First-principles data

LiSe₃Ta in C2
functional: r²SCAN
first-neighbor distance r(Ta–Se): 2.40 Å
first-neighbor distance r(Li–Se): 2.70 Å

EuIr₂Si₂ in I4/mmm
functional: r²SCAN
R(450 nm): 39 %
R(550 nm): 43 %
R(633 nm): 48 %
R(650 nm): 50 %

YCuOSe in P4/nmm, Zn substituting for Cu, 1 in 8
functional: GGA-PBEsol
computed widest band gap in the vicinity of the Fermi level: 1.052 eV
computed highest occupied to lowest unoccupied eigenvalue gap: 0.000 eV
measured: undoped YCuOSe (P4/nmm): optical gap 2.58 eV (polycrystal, bulk)

Mn2CoGe in F-43m, +1.5% uniaxial strain along [001]
functional: r²SCAN
near-Fermi-level density of states (DOS, window half-width ≈ 0.2 eV): 0.448 states/eV per atom
⟨vF⟩: 4.282 10⁵ m/s
DOS spin polarization near EF: -16.99 %
largest local magnetic moment (spin contribution): 3.842 Bohr magnetons
E(ε) − E(0): 0.046 meV per atom
axial stress under uniaxial loading (tensile positive): 0.005 GPa

(110) thortveitite-type O₇P₂Zn₂ surface, outermost layer 2 O, subsurface Zn
functional: r²SCAN
surface energy: 0.45 J m-2

double perovskite AlO₆Sr₂Ta in Fm3̄m, at 2.5 GPa
functional: HSE06+BSE
exciton binding energy (lowest direct state): 0.720 eV
index of refraction n at a wavelength of 589 nm accounting for electron-hole attraction: 2.121

Ga₃LaPt₂ in Cmcm
functional: r²SCAN
colour parameter L*: 79
CIELAB red-green coordinate a*: -1
CIE 1976 b* coordinate: 7
colour coordinate C* (CIELAB): 7

(101̄) SrCu(OH)₄·H₂O surface in P2/c, outermost layer H, subsurface half a plane of O and Cu, from the bulk band edges
functional: r²SCAN
surface ionisation energy: 5.00 eV

Zr4Al3 in P6/mmm
functional: r²SCAN
R(450 nm): 56 %
R(550 nm): 61 %
R(633 nm): 61 %
R(650 nm): 61 %

manaksite (KMnNaO₁₀Si₄)
functional: r²SCAN+U
first-neighbor distance r(Si–O): 1.58 Å
first-neighbor distance r(Mn–O): 2.08 Å
first-neighbor distance r(Na–O): 2.39 Å
first-neighbor distance r(K–O): 2.74 Å

Cu₂Mg₃Sr₂ in C2/m
functional: r²SCAN
number of electrons in occupied 3d states per Cu atom: 9.9
centroid of the occupied Cu 3d PDOS (EF = 0): -2.94 eV

Pm-3m Ti3AlC(100) on Pnma NiSi(001)
functional: r²SCAN+rVV10
work of separation: 3.31 J m-2
smallest cross-interface atomic separation: 1.87 Å
contact potential difference Φ(Ti₃AlC) − Φ(NiSi): -0.19 eV

BaLa₂Te₃ in P3̄m1
functional: r²SCAN
highest phonon energy ħω_max: 18 meV

AlCu₂GaS₄ in I4̄, at 300 K
functional: r²SCAN
lattice thermal conductivity (kL): 8.2 W/(m·K)
lattice thermal conductivity without isotope scattering: 8.2 W/(m·K)
lattice thermal conductivity κL for 100 nm grains: 2.7 W/(m·K)
lattice thermal diffusivity: 4.1 mm²/s
volumetric heat capacity at constant volume: 1.98 MJ/(m³ K)
heat-capacity-weighted phonon–phonon linewidth in per cent of frequency: 2.7

Ge₂N₆Sr₅ in C2/c, vanadium substitutional on germanium
functional: HSE
remark: further charges may be stable
donor level (1+/0) above Ev: 2.34 eV
donor level (1+/0) below Ec: 0.17 eV

N₈Nb₃Rb₄Ta in P4̄
functional: SevenNet-l3i5 (machine-learned potential)
ΔHf: -0.83 eV per atom

In(NO3)3 in Cc
functional: r²SCAN
phonon free energy at 50 K: 105 meV per atom
phonon free energy at 100 K: 102 meV per atom
phonon free energy at 200 K: 90 meV per atom
phonon free energy at 298 K: 73 meV per atom
phonon free energy at 600 K: -11 meV per atom
phonon free energy at 1000 K: -171 meV per atom

C₄H₁₀BrNO in P2₁/c
functional: r²SCAN+rVV10
number of electrons in occupied 2p states per N atom: 3.6
normalized first moment of the occupied N 2p projected density of states about the VBM: -7.55 eV
number of electrons in occupied 4p states per Br atom: 5.7
normalized first moment of the occupied Br 4p projected density of states about the VBM: -0.44 eV

Ag₃Ga₃Se₈Si in P4̄
functional: r²SCAN + SOC
intrinsic S at T = 900 K (DOS scattering model): -780 uV/K

B₄Co₆YZr in Pmmm
functional: r²SCAN
B0: 226 GPa

TaW₆ in I4/mmm
functional: PET-OMAD-S (machine-learned potential)
ΔHf: -0.04 eV per atom

MgTaPd4 in C2/m
functional: r²SCAN
volume-normalized absorption cross section of a small nanosphere in water (400–700 nm): 13 μm²/μm³
volume-normalized absorption cross section of a small nanosphere in water (700–1350 nm): 5.7 μm²/μm³

Ag₆GaMg in P1̄
functional: r²SCAN
density of electronic states at εF: 0.33 per eV per atom

B₃Ca₄LaO₁₀ in Cm, Hᵢ center, in the growth that favours it most
functional: r²SCAN with HSE06 band edges
formation energy ΔEf with the Fermi level at the center of the bandgap: 1.36 eV

Ba₃CoO₅ in I4/mcm
functional: r²SCAN+U
B/G: 2.03
compressional wave velocity: 4.66 km/s
shear-wave speed cs: 2.54 km/s
average acoustic velocity: 2.84 km/s
ΘD: 327 K
glass limit of κ_lat: 0.81 W/(m·K)

CdGeAsP in Cc, (110) surface, ending in half a plane of As over Cd and P, from the bulk band edges
functional: r²SCAN
surface ionisation energy: 4.72 eV

pyrochlore Hf₂La₂O₇
functional: r²SCAN+D3(BJ)
computed smallest direct gap: 4.864 eV

C40H32N2O4 in P-1
functional: r²SCAN+rVV10
average electron effective mass: 24.00 mₑ

CoNiGa2 in P4/mmm
functional: r²SCAN
mean imaginary dielectric constant ε₂ due to interband transitions at wavelengths of 800 to 2500 nm: 9.8

O₂Ti(B), +1% uniaxial strain along [001]
functional: DFT-LDA
E(ε) − E(0): 0.787 meV per atom
axial stress under uniaxial loading (tensile positive): 2.205 GPa

Ga₇Se₁₀ in R32, Br_Se center, site 9d at 0.59 0 0
functional: HSE
remark: further charges may be stable
transition level (1+/1-) above Ev: 1.92 eV
transition level (1+/1-) below Ec: 0.64 eV

Ba₂IrO₆Ti in Fm3̄m
functional: r²SCAN
single-crystal elastic constant C11: 314 GPa
single-crystal elastic constant C12: 123 GPa
single-crystal elastic constant C44: 101 GPa